First-principles data

r²SCAN predicts that PdCu4Al5 in P4/mmm has a heat of formation of -0.3 eV per atom.
r²SCAN+rVV10 gives Pd5Te3 in P21 a heat of formation of -0.4 eV per atom.
BEEF-vdW, with its ensemble's spread gives Cr2N in P-31m a heat of formation of -0.3 eV per atom. As measured, it has a formation enthalpy of -105.4 kJ/mol, or -0.36426 eV/atom (298 K).
BEEF-vdW gives Mg4PdCu in I422 a heat of formation of -0.3 eV per atom.
r²SCAN predicts that Ti2V11 in R-3m has a heat of formation of 0.1 eV per atom.
WC predicts that NaSbV4O12 in P-1 (remark: doubtful: it includes the strain energy of another functional's geometry) has a heat of formation of -2.2 eV per atom.
LDA predicts that ZrTaO4F in P222_1 (remark: doubtful: it includes the strain energy of another functional's geometry) has a heat of formation of -3.5 eV per atom.
rev-vdW-DF2 gives YAgAl in P-62m a heat of formation of -0.5 eV per atom.
r²SCAN predicts that CdZnS2 in I-42d has a heat of formation of -0.9 eV per atom.
GGA-PBEsol gives HfVSi in P-62m a heat of formation of -0.7 eV per atom.
r²SCAN gives L12 TiIr3 a heat of formation of -0.8 eV per atom.
r²SCAN gives Hf4GaPC2 in P-6m2 a heat of formation of -1.1 eV per atom.